Simulation summary

Within PBEsol+SOC, Pr2Zr2O5S2 in I4/mmm (remark: another spin order may be lower) is found to have a total magnetic moment of 3.94 μB per formula unit.
Within DFT-r2SCAN, trigonal K$_{16}$Na$_{16}$SnO$_{3}$(TeO$_{3}$)$_{15}$ in P3, trigonal is found to have a net moment per formula unit of 0.00 μB.
Within rev-vdW-DF2, monoclinic Ga$_{3}$AsTe$_{2}$Se in Cm, monoclinic is found to have a total magnetic moment of 0.00 μB per formula unit.
Within DFT-HSE06, rhombohedral Tm$_{2}$O$_{3}$ (thulium oxide) in R$\bar{3}$c, rhombohedral (remark: 4f moments left out) is found to have a total spin moment per formula unit of 0.00 μB.
Within PBEsol+U, rhombohedral MgCrCl$_{6}$ (magnesium chromium chloride) in R$\bar{3}$, rhombohedral (remark: another spin order may be lower) is found to have a total spin moment of 2.00 μB per formula unit.
tetragonal RaNH in I4mm, tetragonal was studied in DFT-PBEsol, where its total magnetic moment equals 0.00 μB/formula unit.
Within rev-vdW-DF2, CaGa8Ge3Br32 in C2/m is found to have a magnetic moment per formula unit of 0.00 μB.
Within DFT-r2SCAN, monoclinic intermetallic FeAl$_{4}$ in C2/c, monoclinic is found to have a magnetic moment of 0.99 μB per formula unit.
Tl2B12H12 in Fm-3 was studied in r2SCAN+rVV10, where its magnetic moment equals 0.00 μB per formula unit.
CuMg2AlSe4 in Pmn21 was studied in DFT-r2SCAN, where its total spin moment equals 0.00 μB/formula unit.
USc2Na2Se6 in C2/m was studied in r2SCAN+rVV10, where its net magnetic moment equals 0.00 μB/formula unit.
triclinic MoO(SeO$_{3}$)$_{2}$ in P1, triclinic was studied in r2SCAN+rVV10, where its net magnetisation per formula unit equals 0.00 Bohr magnetons.
Within DFT-r2SCAN, cubic MnCoPtSi (manganese cobalt platinum silicide) in F$\bar{4}$3m, cubic is found to have a total spin moment of 6.0 μB per formula unit.
rhombohedral Ni$_{3}$InAlSe$_{2}$ (nickel indium aluminum selenide) in R$\bar{3}$m, rhombohedral was studied in DFT-r2SCAN (remark: the magnetic order is undecided), where its total spin moment equals 0.4 μB per formula unit.
CuGaAl4Se8 in P-42m was studied in DFT-r2SCAN, where its magnetic moment equals 0.00 μB/formula unit.
rhombohedral LiTi$_{2}$Cr$_{6}$O$_{13}$ (lithium titanium chromium oxide) in R$\bar{3}$, rhombohedral was studied in PBE+U (remark: another spin order may be lower), where its net magnetic moment equals 19.01 μB per formula unit.